Computed values

## MgZn₃Se₃Te [Amm2, no. 38]
GAM results
unit-cell volume: 433.9 Å³
number of formula units Z: 2
volume per atom: 27.12 Å³

## Sr₂Au₂Zn₃Si₃ [C2, no. 5]
r2SCAN results
unit cell volume: 398.3 Å³
number of atoms in the cell: 20
volume per atom: 19.91 Å³

## RhPd₂Pt [P6₃/mmc, no. 194]
r2SCAN results
volume of the conventional unit cell: 118.6 Å³
number of atoms in the cell: 8
volume per atom: 14.82 Å³

## W3CoSi8 [Immm]
PET-OMat-S (machine-learned potential) results
volume of the unit cell: 321.4 Å³
number of atoms in the cell: 24
volume per atom: 13.39 Å³

## HfSn₃S₅Se₃ [R3m, no. 160]
MACE-MPA-0 (machine-learned potential) results
cell volume (hexagonal axes, Z = 3): 910.4 Å³

## Co₂NiFe [P4/mmm, no. 123]
PBE results
conventional cell volume (4 atoms): 44.44 Å³

## LaPtAuAl₂ [P4/nmm, no. 129]
PET-OMAD-S (machine-learned potential) results
unit-cell volume: 197.2 Å³
number of formula units Z: 2

## GeSnC₂ [R3m, no. 160]
PBE results
volume of the conventional unit cell (hexagonal axes): 178.1 Å³
number of atoms in the cell: 12

## Dy₂Hg₃Sn₃ [Pmmm, no. 47]
r2SCAN results
unit cell volume: 193.7 Å³
number of atoms in the cell: 8

## V₈Cr₂O₁₅F₅ [Amm2, no. 38]
PBE+U results
unit cell volume (Z = 2): 665.4 Å³

## Fe₂Ni₃Rh₃ [Pmmm, no. 47]
r2SCAN results
unit cell volume (8 atoms): 98.72 Å³

## CuAl5O8 [Pmna]
PBEsol results
unit cell volume (28 atoms): 259.0 Å³